Computed values

When TiPd₆Au₂ (C2/m) is calculated with r²SCAN, the unscreened intraband plasma energy is 3.55 eV, the minimum unscreened plasma energy over polarizations is 2.94 eV, the negative of the ratio of the real to the imaginary part of the permittivity at 633 nm is 0.28, the fraction of incident sunlight absorbed by an opaque specimen is 33 %, the daylight transmission at 10 nm thickness is 16 % and the width of the hyperbolic frequency range is 0.00 eV.
When 6H-RbZnF₃ is calculated with r²SCAN (remark: without LO-TO splitting), the ω_max(Γ) is 510 cm⁻¹.
We ran r2SCAN+rVV10 on the 3C-Ag(100)/tetragonal TlSe(110) interface, lattice match 3 and found that its shortest interatomic distance across the interface is 2.61 Å and its interfacial dipole is 0.110 eV.
We ran PBEsol on Ti6MoCu (Pmmm) and found that its N(E) within ~0.2 eV of E_F is 1.260 states/eV per atom, its G_VRH is 50.36 GPa, its E_Hill is 134.0 GPa, its Poisson's ratio (Voigt–Reuss–Hill average) is 0.330, its polycrystalline P-wave velocity is 5.782 km s⁻¹ and its speed of sound (shear waves, polycrystal) is 2.910 km s⁻¹.